Calculated properties

VPd2Au (P4/mmm, no. 123)
functional: DFT (r2SCAN)
ΔE_hull: 11 meV atom⁻¹
cohesion energy: 4.31 eV per atom
density of states at the Fermi energy: 0.83 per eV per atom
bare Sommerfeld coefficient: 7.80 mJ/(mol K²)
density ρ: 12.48 g cm⁻³
DFT+SOC formation energy: -0.236 eV per atom

TiTaSi (I4/mmm, no. 139)
functional: PBEsol+DMFT
γ_el: 4.095 mJ/(mol K²)

amorphous In58Si25Mg17 oxide
functional: r2SCAN+rVV10
remark: a learned potential made the glass
vibrational entropy (300 K): 2.29 k_B per atom
zero-point energy per atom: 74.6 meV atom⁻¹

PtZn2 (Pnma, no. 62)
functional: DFT (r2SCAN)
ΔE_hull: 13 meV atom⁻¹
cohesion energy: 3.37 eV per atom
density of states at the Fermi energy: 0.22 per eV per atom
bare Sommerfeld coefficient: 1.56 mJ/(mol K²)
density ρ: 12.71 g cm⁻³
DFT+SOC formation energy: -0.475 eV per atom

amorphous Zr51La26Ti12Si11 oxide
functional: r2SCAN+rVV10
remark: a learned potential made the glass
vibrational entropy (300 K): 2.39 k_B per atom
zero-point energy per atom: 68.7 meV atom⁻¹

Ti2TaZn6 (P6/mmm, no. 191)
functional: PBEsol+DMFT
γ_el: 21.924 mJ/(mol K²)

Ba5Si3F (I4/mcm, no. 140)
functional: DFT (r2SCAN)
ΔE_hull: 19 meV atom⁻¹
cohesion energy: 3.87 eV per atom
density of states at the Fermi energy: 0.63 per eV per atom
bare Sommerfeld coefficient: 13.23 mJ/(mol K²)
density ρ: 4.41 g cm⁻³

Y2PtAl6Ge4 (R-3m, no. 166)
functional: DFT (r2SCAN)
ΔE_hull: 0.0 meV atom⁻¹
cohesion energy: 4.57 eV per atom
density of states at the Fermi energy: 0.20 per eV per atom
bare Sommerfeld coefficient: 6.2 mJ/(mol K²)
density ρ: 5.29 g cm⁻³
DFT+SOC formation energy: -0.649 eV per atom

YPt4Zn2Al (R-3m)
functional: DFT (r2SCAN)
ΔE_hull: 73 meV atom⁻¹
cohesion energy: 5.07 eV per atom
density of states at the Fermi energy: 0.39 per eV per atom
bare Sommerfeld coefficient: 7.44 mJ/(mol K²)
density ρ: 12.94 g cm⁻³
DFT+SOC formation energy: -0.868 eV per atom

HfThSi2O8 (I-4m2, no. 119)
functional: DFT (r2SCAN)
average linear thermal expansion coefficient at 300 K: 2.912 ×10⁻⁶ K⁻¹
heat-capacity-weighted average of the mode Grüneisen parameters at 300 K: 0.734
isobaric heat capacity at 300 K: 206.3 J/(mol K)
entropy at 298.15 K: 199.3 J/(mol K)

Sc4Co3Ge (P4/mmm)
functional: PBEsol+DMFT
γ_el: 20.472 mJ/(mol K²)

Y3Te2Se2 (C2/m, no. 12), element: Y
functional: r2SCAN, harmonic
r2SCAN ratio of the top to the bottom of the first phonon gap (1 if gapless): 1
r2SCAN-calculated energy of zero-point motion: 23.6 meV atom⁻¹
phonon entropy at 298 K calculated with r2SCAN: 276.5 J/(mol K)
mean vibration frequency of yttrium atoms with the r²SCAN meta-GGA: 131 cm^-1
Y-sublattice mean force constant at the r2SCAN level: 101 N/m
1D u_rms(Y) at 0 K (r2SCAN): 0.0414 Å

LaYZnGa (F-43m, no. 216)
functional: DFT (r2SCAN)
ΔE_hull: 48 meV atom⁻¹
cohesion energy: 3.59 eV per atom
density of states at the Fermi energy: 0.74 per eV per atom
bare Sommerfeld coefficient: 7.00 mJ/(mol K²)
density ρ: 6.08 g cm⁻³

YSc4AlN6 (P-3m1, no. 164)
functional: DFT (r2SCAN)
minimum optical phonon frequency ω_min at the Γ point (imaginary modes negative): 106.9 cm^-1
average linear thermal expansion coefficient at 300 K: 8.536 ×10⁻⁶ K⁻¹
heat-capacity-weighted average of the mode Grüneisen parameters at 300 K: 1.930
isobaric heat capacity at 300 K: 232.0 J/(mol K)
entropy at 298.15 K: 201.8 J/(mol K)

Co3Ag2Ni3 (P3m1)
functional: PBEsol+DMFT
γ_el: 110.64 mJ/(mol K²)

Co2AlSn (I4/mmm)
functional: PBEsol+DMFT
γ_el: 24.220 mJ/(mol K²)

TaMoPt2 (Pmm2)
functional: DFT (r2SCAN)
ΔE_hull: 79 meV atom⁻¹
cohesion energy: 6.77 eV per atom
density of states at the Fermi energy: 0.41 per eV per atom
bare Sommerfeld coefficient: 3.84 mJ/(mol K²)
density ρ: 17.72 g cm⁻³
DFT+SOC formation energy: -0.531 eV per atom

RuCuGa2 (P4/mmm)
functional: DFT (r2SCAN)
ΔE_hull: 102 meV atom⁻¹
cohesion energy: 4.19 eV per atom
density of states at the Fermi energy: 0.29 per eV per atom
bare Sommerfeld coefficient: 2.76 mJ/(mol K²)
density ρ: 9.42 g cm⁻³

BaLa2Ru (R3m, no. 160)
functional: PBEsol+DMFT
γ_el: 5.328 mJ/(mol K²)

BaInAs (Pnma, no. 62)
functional: r2SCAN+rVV10, harmonic, at constant volume
C_V(298 K) from r2SCAN harmonic phonons: 72.9 J/(mol K)

Sr2CaPaO6 (P21/c, no. 14)
functional: DFT (r2SCAN)
ΔE_hull: 71 meV atom⁻¹
cohesion energy: 6.14 eV per atom
density of states at the Fermi energy: 0.40 per eV per atom
bare Sommerfeld coefficient: 9.4 mJ/(mol K²)
density ρ: 5.75 g cm⁻³
DFT+SOC formation energy: -3.270 eV per atom

K2PtPuO6 (Fm-3m, no. 225)
functional: DFT (r2SCAN)
ΔE_hull: 67 meV atom⁻¹
cohesion energy: 4.65 eV per atom
density of states at the Fermi energy: 0.23 per eV per atom
bare Sommerfeld coefficient: 5.5 mJ/(mol K²)
density ρ: 7.54 g cm⁻³
DFT+SOC formation energy: -1.917 eV per atom

Pt5ZnBi (P4/mmm)
functional: DFT (r2SCAN)
ΔE_hull: 53 meV atom⁻¹
cohesion energy: 4.84 eV per atom
density of states at the Fermi energy: 0.48 per eV per atom
bare Sommerfeld coefficient: 7.91 mJ/(mol K²)
density ρ: 17.08 g cm⁻³
DFT+SOC formation energy: -0.182 eV per atom

Ag3PSe4 (Pmn21), temperature: 300
functional: PET-MAD, anharmonic (SCPH), at 300 K, on a structure that the potential relaxed and DFT didn't
volume at 300 K from SCPH with a machine-learned potential: 24.73 Å^3/atom
vibrational entropy at 300 K from SCPH with a machine-learning potential: 341.6 J/(mol K)

AgAl2Te4 (P-42m)
functional: r2SCAN+rVV10
ΔE_hull: 49 meV atom⁻¹
cohesion energy: 3.32 eV per atom
density of states at the Fermi energy: 0.45 per eV per atom
bare Sommerfeld coefficient: 7.42 mJ/(mol K²)
density ρ: 5.12 g cm⁻³
DFT+SOC formation energy: -0.364 eV per atom

VNiPd (C2/m)
functional: DFT (r2SCAN)
ΔE_hull: 50 meV atom⁻¹
cohesion energy: 4.70 eV per atom
density of states at the Fermi energy: 0.70 per eV per atom
bare Sommerfeld coefficient: 4.98 mJ/(mol K²)
density ρ: 9.37 g cm⁻³

Sc4Rh3 (R-3m, no. 166)
functional: DFT (r2SCAN)
ΔE_hull: 39 meV atom⁻¹
cohesion energy: 5.52 eV per atom
density of states at the Fermi energy: 0.60 per eV per atom
bare Sommerfeld coefficient: 9.94 mJ/(mol K²)
density ρ: 6.23 g cm⁻³

Sc2NbAlC (P4/mmm)
functional: PBEsol+DMFT
γ_el: 7.305 mJ/(mol K²)

4H-barium manganese trioxide (BaMnO3)
functional: r2SCAN+U
constant-volume heat capacity (Cv, 50 K): 15.5 J/(mol K)
constant-volume heat capacity (Cv, 100 K): 40.0 J/(mol K)
constant-volume heat capacity (Cv, 200 K): 78.5 J/(mol K)
constant-volume heat capacity (Cv, 298 K): 98.0 J/(mol K)
constant-volume heat capacity (Cv, 600 K): 117.0 J/(mol K)
constant-volume heat capacity (Cv, 1000 K): 121.5 J/(mol K)

non-crystalline hafnium lutetium oxide (Hf0.53Lu0.47O1.765)
functional: r2SCAN+rVV10
remark: a learned potential made the glass
vibrational entropy (300 K): 2.65 k_B per atom
zero-point energy per atom: 62.8 meV atom⁻¹

La2Pt4In3Ge (P-4m2)
functional: DFT (r2SCAN)
ΔE_hull: 90 meV atom⁻¹
cohesion energy: 5.04 eV per atom
density of states at the Fermi energy: 0.55 per eV per atom
bare Sommerfeld coefficient: 13.0 mJ/(mol K²)
density ρ: 11.05 g cm⁻³
DFT+SOC formation energy: -0.850 eV per atom

Fe2Co4Zn2C (I4/mmm, no. 139)
functional: DFT (r2SCAN)
ΔE_hull: 147 meV atom⁻¹
cohesion energy: 4.29 eV per atom
density of states at the Fermi energy: 0.26 per eV per atom
bare Sommerfeld coefficient: 5.49 mJ/(mol K²)
density ρ: 8.21 g cm⁻³